DFT results

- tetragonal LiCuIn₂Se₄ [No. 121]: r2SCAN E_f -0.8 eV per atom